1. hexagonal Li2Ba2SbAs in P-6m2, Ba vacancy defect (VBa), in the growth limit that most favours this defect: r²SCAN+rVV10 with HSE06 band edges (remark: further charges may be stable) E_form (E_F at midgap) 1.21 eV
2. rock-salt CaSe in Fm-3m, As incorporated on the Se sublattice (AsSe), in the growth limit that most favours this defect: r²SCAN+rVV10 with HSE06 band edges E_form (E_F at midgap) 0.60 eV
3. orthorhombic Mg2AsN3 in Cmc21, N vacancy defect (VN), 8b (0.15, 0.19, 0.41), μ_i set by the competing phases the host would decompose into: r²SCAN with HSE06 band edges (remark: further charges may be stable) E_form (E_F at midgap) 1.32 eV
4. orthorhombic CaY2S4 in Pnma, N incorporated on the S sublattice (NS), 4c site (0.47, 0.25, 0.12), most favorable growth conditions for this defect: r²SCAN with HSE06 band edges E_form (E_F at midgap) 1.65 eV
5. MgO in Fm-3m, interstitial H, in the growth that favours it most: r²SCAN with HSE06 band edges E_form (E_F at midgap) 2.66 eV
6. CaMg2N2 in P-3m1, Co on Mg's site, in the growth that favours it most: r²SCAN with HSE06 band edges E_form (E_F at midgap) 1.05 eV
7. tetragonal Al2MoO6 in P42/mnm, O self-interstitial (O_i), in the growth limit that most favours this defect: r²SCAN with HSE06 band edges (remark: further charges may be stable) E_form (E_F at midgap) 3.84 eV